First-principles data

We ran r2SCAN on C14 NdOs2 and found that its nearest neighbours (Os–Os) is 2.62 Å and its nearest neighbours (Nd–Os) is 3.13 Å.

We ran r2SCAN on cubic FeIr (Pm-3m) and found that its reflectance (450 nm) is 63 %, its reflectance (550 nm) is 66 %, its reflectance (633 nm) is 64 % and its reflectance (650 nm) is 63 %.

We ran r2SCAN+rVV10 on P6/mmm CoSn(0001) on P6/mmm SrPd5(0001) and found that its work of separation is 3.93 J/m², its shortest distance across is 2.72 Å and its contact potential is -0.49 eV.

When monoclinic C10H6Br2Cl2CuF2N2 (P2_1/c) is calculated with r2SCAN+rVV10, the electrons per atom (filled shells, H 1s) is 0.6, the band centre from the valence band top (filled shells, H 1s) is -6.42 eV, the electrons per atom (filled shells, Br 4p) is 5.0, the band centre from the valence band top (filled shells, Br 4p) is -2.88 eV, the electrons per atom (filled shells, Cl 3p) is 5.6 and the band centre from the valence band top (filled shells, Cl 3p) is -1.64 eV.

We ran MACE-MPA-0 (machine-learned potential) on rhombohedral BaRu2Sn (R-3m) and found that its lowest optical phonon at the zone centre (negative if imaginary) is 45.10 cm⁻¹.

We ran r2SCAN shifted to the HSE06 gap on CsCO2N6 (P21/c) and found that its onset of direct absorption at 1 per μm is 4.51 eV, its calculated onset above band gap is 0.01 eV, its onset of direct absorption at 10 per μm is 4.54 eV, its direct absorption at 589 nm is 0.00 per μm and its efficiency of an ideal solar cell 0.5 μm thick by direct absorption is 0.0 %.

When cubic RhZn (Pm-3m) is calculated with r2SCAN, the highest phonon frequency is 256 cm-1, the mean phonon frequency is 169 cm-1, the Debye temperature of the mean phonon frequency is 323 K, the widest phonon gap is 0 cm-1, the zero point energy is 31.3 meV/atom and the isochoric specific heat at 298 K is 0.279 J/(g K).

We ran r2SCAN on monoclinic CaLaMgTaO6 (Pc) and found that its distance to the next valence band is 0.00 eV.

We ran Eliashberg theory (on r2SCAN's linear response, with PBEsol's spin-orbit correction) on trigonal LaMg2Sb2 (P-3m1) and found that its Sommerfeld coefficient γ in r2SCAN, with any correction for spin-orbit coupling is 6.77 mJ/(mol K²), its superconducting temperature by anisotropic Eliashberg theory in r2SCAN, with any correction for spin-orbit coupling is 0.4 K, its electron-phonon coupling λ is 0.44, its superconducting temperature by isotropic Eliashberg theory is 0.4 K, its London penetration depth without defects in r2SCAN, with any correction for spin-orbit coupling is 74 nm and its coherence length without defects in r2SCAN, with any correction for spin-orbit coupling is 1442 nm.

We ran r2SCAN on the (010) surface of orthorhombic CaRh2Si (Pnma) and found that its work function is 3.5 eV.

When orthorhombic Sr2GeO4 (strontium orthogermanate) (Fddd) is calculated with r2SCAN shifted to the HSE06 gap, the refractive index at 589 nm (along a) is 1.75, the refractive index at 589 nm (along b) is 1.76 and the refractive index at 589 nm (along c) is 1.74.

When hexagonal TiNiGa (P-6m2) is calculated with r2SCAN, the site moments (Ti) is 0.41 μB and the site moments (Ni) is 0.39 μB.

When monoclinic Ti3Br7Cl (Cm) is calculated with r2SCAN+U+rVV10, the mean electron mass is 3.90 electron masses.

When Zr3V/HfO2 is calculated with r2SCAN with HSE06 band edges (remark: a learned potential made the glass; doubtful), the hole barrier is 4.432 eV.

When tetragonal BaMgCu (I4/mmm) is calculated with r2SCAN, the resistivity times mean free path along worst axis is 28.2 ×10⁻¹⁶ Ω m².

When the (111) surface of monoclinic GdCu2O4 (C2/c) (Cu termination above O, from the bulk band edges) is calculated with HSE06, the surface ionization energy is 5.9 eV.

When the (0001) surface of Tl6WO12 (R-3) is calculated with r2SCAN, the surface ionization energy is 7.0 eV.

We ran r2SCAN on tetragonal Ba4Sc3O10 (I4/mmm) and found that its energy of formation is -3.0 eV per atom.

We ran r2SCAN+rVV10 on trigonal Ba2SrTe3 (P-3m1) (at 300 K) and found that its frequency below which heat is carried in 100 nm grains (50%) is 58 cm-1 and its frequency below which heat is carried in 100 nm grains (90%) is 91 cm-1.

When monoclinic Mg2ZnCdTe4 (Pm) (+2.4% biaxial strain in the (001) plane) is calculated with SevenNet-l3i5 (machine-learned potential), the volume is 35 Å³ per atom.

When rhombohedral Ge3N2 (R-3m) is calculated with r2SCAN, the lowest optical phonon at the zone centre (negative if imaginary) is -156.0 cm⁻¹.

We ran r2SCAN on orthorhombic ScRuZn (Imma) and found that its reflectance (450 nm) is 54 %, its reflectance (550 nm) is 58 %, its reflectance (633 nm) is 60 % and its reflectance (650 nm) is 61 %.

We ran HSE06+SOC on valence-band holes in monoclinic C6H8Cl2N2O2Zn (Pc) (remark: The holes are so heavy that they may hop rather than move in bands, which the calculation assumes) and found that its highest power factor over relaxation time (300 K) is 8.8 ×10¹⁰ W/(m K² s), its highest power factor over relaxation time (600 K) is 8.2 ×10¹⁰ W/(m K² s) and its highest power factor over relaxation time (900 K) is 6.5 ×10¹⁰ W/(m K² s).

When Pt8Zn2As (P4/mmm) is calculated with r2SCAN, the energy of formation is -0.3 eV per atom.

When PrNpO4 (R-3m) is calculated with r2SCAN, the net moment without 4f moments is 2 μB per formula unit and the magnetisation without 4f moments is 0.28 T.

When MnAl2Te4 (P-42m) is calculated with r2SCAN+rVV10, the net moment is 0.0 μB per atom.

We ran r2SCAN on tetragonal Sc6RuPd (I4/mmm) and found that its Curie temperature is 280 K and its magnon bandwidth is 558 meV.

We ran r2SCAN+U on the (100) surface of murdochite-type Ni6MnO8 (Fm-3m) (on: anion) and found that its adsorption energy of H on an anion is -1.02 eV.

We ran r2SCAN on Cu3Ag (P4/nmm) and found that its electron phonon coupling lambda is 0.16, its three lowest branches share of lambda is 27 %, its superconducting temperature is 0.00 K, its superconducting temperature anisotropic is 0.00 K, its Sommerfeld coefficient with phonon enhancement is 3.0 mJ/(K² mol of formula units) and its states of both spins at Fermi level is 0.28 per eV per atom.

When monoclinic Ca5Al2Sn5 (C2/m) is calculated with r2SCAN, the interband ε2 (3 eV) is 15 and the interband ε2 (5 eV) is 5.5.

When rhombohedral CoPtF6 (R-3) (+0.8% biaxial strain in the (10-10) plane) is calculated with r2SCAN, the net moment is 0.4 μB per atom.

When cubic TiRuFeGe (F-43m) is calculated with PET-OMat-S (machine-learned potential) (remark: without LO-TO splitting), the top optical phonon is 261 cm⁻¹.